{"compound": "Pb2InTaO6", "space_group": "P4/mmm", "method": "PBEsol", "remark": "doubtful", "CBM effective mass [m0]": 0.45}
{"compound": "magnesium lutetium oxide (MgLu2O4)", "space_group": "No. 64", "method": "PBEsol", "CBM effective mass [m0]": 0.35}
{"compound": "BaNbSbO6", "space_group": "No. 8", "method": "mBEEF", "remark": "doubtful", "CBM effective mass [m0]": 4.45}
{"compound": "Ca3PI3", "space_group": "No. 25", "method": "PBEsol", "CBM effective mass [m0]": 0.68}
{"compound": "C7H7ClN2", "space_group": "No. 2", "method": "r2SCAN+rVV10", "CBM effective mass [m0]": 2.60}
{"compound": "strontium manganese hafnium sulfide (Sr2MnHfS5)", "space_group": "No. 36", "method": "r2SCAN", "CBM effective mass [m0]": 0.57}
{"compound": "Cs3Na2I5", "space_group": "Immm", "method": "r2SCAN+rVV10, without spin-orbit coupling, over all directions", "CBM effective mass [m0]": 0.34}
{"compound": "rubidium silver telluride (RbAgTe)", "space_group": "No. 51", "method": "r2SCAN+rVV10", "CBM effective mass [m0]": 0.43}